Compound; Space group; Case; Method; Result
monoclinic As1 Be2 P3 Si2; C2; holes; r²SCAN with spin–orbit coupling; (PF/τ)_max (300 K, abs(S) ≥ 100 μV/K) 15 ×10¹⁰ W/(m K² s)
tetragonal Ag1 Cu1 Zn2; P4/mmm; -; DFT (r2SCAN); density of states at the Fermi level 0.24 per eV per atom